| Compound | Symmetry | Functional | Remark | Intrinsic conductivity per unit relaxation time (σ/τ) at T = 600 K [×10¹⁸ per Ω m s] | Intrinsic conductivity per unit relaxation time (σ/τ) at T = 900 K [×10¹⁸ per Ω m s] |
|---|---|---|---|---|---|
| Ga2SeS2 | Imm2 | r2SCAN with spin–orbit coupling | The undoped crystal's own electrons and holes change the coefficient by 10 μV/K or more up to 10¹⁸ per cm³ at 900 K, and the second set's often at heavier doping and lower temperature too. Those values hang on the gap, and on giving electrons and holes the same relaxation time. r2SCAN usually makes a gap too narrow. HSE06 gives these bands a gap of 1.66 eV | 9.7e-05 | 0.0069 |